First-principles data

BeAl2SiN4 [Pc] by derived from diffusion Monte Carlo on cohesion (with LDA's fixed nodes) and from the RPA on formation and cohesion (on r2SCAN's orbitals) → cohesive energy missed by the RPA 0.22 eV/atom
sodium sulfocyanate [Pnma] by derived from diffusion Monte Carlo on cohesion (with LDA's fixed nodes) and from the RPA on formation and cohesion (on r2SCAN's orbitals) → cohesive energy missed by the RPA 0.22 eV/atom
BaBOF3 [P21/c] by derived from diffusion Monte Carlo on cohesion (with LDA's fixed nodes) and from the RPA on formation and cohesion (on r2SCAN's orbitals) → cohesive energy missed by the RPA 0.22 eV/atom
cubic antiperovskite Mg3PN by derived from diffusion Monte Carlo on cohesion (with LDA's fixed nodes) and from the RPA on formation and cohesion (on r2SCAN's orbitals) → cohesive energy missed by the RPA 0.09 eV/atom
Ba2(CN2)Cl2 [C2/m] by derived from diffusion Monte Carlo on cohesion (with LDA's fixed nodes) and from the RPA on formation and cohesion (on r2SCAN's orbitals) → cohesive energy missed by the RPA 0.22 eV/atom